Calculated properties

| compound | symmetry | system | method | result |
|---|---|---|---|---|
| CeBiOS2 | P4/nmm | - | r2SCAN+rVV10 | site moments (Ce) 0.75 μB |
| NaClF | I4/mmm | - | mBEEF | theoretical smallest direct gap 2.890 eV |
| BaAu2(SO4)4 | C2/m | - | r2SCAN meta-GGA | highest mode slope 7.5 cm-1/GPa; highest mode Gruneisen parameter 0.06; least Gruneisen parameter of modes from 50 cm-1 -0.03; bulk modulus 11 GPa |
| nickel antimony sulfide | P213 | - | r2SCAN meta-GGA | colour CIELAB (L*) 72; colour CIELAB (a*) 4; colour CIELAB (b*) -6; colour CIELAB (C*) 8 |
| MgMnF6 | P-31c | - | HSE06 hybrid DFT | theoretical least direct gap 5.39 eV |
| Sc3Ir4Zn | R-3m | 193Ir Mössbauer effect | r2SCAN meta-GGA | mean isomer shift against Ir metal 0.50 mm/s |
| TmAu4 | I4/m | - | r2SCAN meta-GGA | absorption of a small sphere in water (400 to 700 nm) 17 μm²/μm³; absorption of a small sphere in water (700 to 1350 nm) 4.3 μm²/μm³ |
| Sr2GeO4 | Fddd | - | r2SCAN meta-GGA | elastic constant (C11) 152 GPa; elastic constant (C12) 49.2 GPa; elastic constant (C13) 62.8 GPa; elastic constant (C22) 134 GPa; elastic constant (C23) 41.8 GPa; elastic constant (C33) 198 GPa |
| GaPS2Se2 | C2 | - | r2SCAN meta-GGA | mean electron effective mass 0.80 m_e |
| Ba3Yb2O5Cl2 | I4/mmm | - | r2SCAN shifted to the HSE06 gap | refractive index at 589 nm (across c) 1.78; refractive index at 589 nm (along c) 1.77 |
| Ac5Rh2 | C2/c | - | r2SCAN+DMFT at 600 K with a fixed double counting | magnetic ions' share of the states at the poorer edge of the gap by DMFT, taken as 0 if there is no gap or a wide band sets it 0.00 % |
| Ba4CeIr3O12 | C2/m | - | r2SCAN meta-GGA | states at Fermi level with spin-orbit coupling 0.41 per eV per atom |
| Bi7Ta3O18 | C2/m | p-type conduction | r2SCAN+SOC | Seebeck coefficient at 300 K (doping 1e+18 per cm³) 612 μV/K; Seebeck coefficient at 300 K (doping 1e+19 per cm³) 414 μV/K; Seebeck coefficient at 300 K (doping 1e+20 per cm³) 217 μV/K; Seebeck coefficient at 300 K (doping 1e+21 per cm³) 39 μV/K |
| BaSrTi2O6(100) [perovskite (110)]/Bi2Al4O9(100) junction, lattice match 3 | - | - | r2SCAN+rVV10 | work of separation 0.242 J/m²; shortest distance across 2.56 Å |
| CaEuPb2 | P4/mmm | - | r2SCAN meta-GGA | states at the Fermi level per eV per atom of its element (Ca 3d) 0.19; states at the Fermi level per eV per atom of its element (Eu 5d) 0.23; states at the Fermi level per eV per atom of its element (Eu 4f) 0.29; states at the Fermi level per eV per atom of its element (Pb 6s) 0.040; states at the Fermi level per eV per atom of its element (Pb 6p) 0.39 |
| KInAs | C2/m | - | r2SCAN+rVV10 | hole mass (at 4° from [10−1]) 0.37 m_e; hole mass (at 24° from [101]) 1.6 m_e; hole mass (along b) 2.0 m_e |
| Tl2PbTcCl8 | P-1 | - | r2SCAN+rVV10 shifted to the HSE06 gap | refractive index at 589 nm (at 34° from a) 2.18; refractive index at 589 nm (at 33° from b) 2.43; refractive index at 589 nm (at 27° from c) 2.45 |
| C11H13ClN2O5S | P-1 | - | r2SCAN+rVV10 shifted to the HSE06 gap | onset of direct absorption at 1 per μm 3.31 eV; theoretical onset above band gap 0.03 eV; onset of direct absorption at 10 per μm 4.26 eV; direct absorption at 589 nm 0.00 per μm; efficiency of an ideal solar cell 0.5 μm thick by direct absorption 2.1 % |
| Mo2Pd4Pt3 | P-1 | - | r2SCAN meta-GGA | permittivity at 633 nm (ε1) -9.0; permittivity at 633 nm (ε2) 44 |
| AlZr4N3 (0001) | P63/mmc | top layer Zr, then N, Zr and N | r2SCAN meta-GGA | work function 4.48 eV |
| Cu2MgSiSe4 | Pmn21 | Cu vacancy | r2SCAN with HSE06 band edges | transition level above valence band (0/-1) 0.11 eV; transition level below conduction band (0/-1) 1.99 eV |
| K2PbP4O12 | I-4 | - | r2SCAN shifted to the HSE06 gap+SOC | refractive index at long wavelengths 1.64; electronic permittivity 2.68; refractive index at 589 nm 1.66; birefringence at long wavelengths 0.021; birefringence at 589 nm 0.023; Abbe number 49 |
| zinc-blende tin carbide | - | - | r2SCAN meta-GGA | theoretical least direct gap 0.98 eV |
| CdGaON | Pmc21 | - | r2SCAN meta-GGA | density 6.44 g/cm³; energy above competing phases 162 meV/atom; cohesive energy 3.70 eV/atom |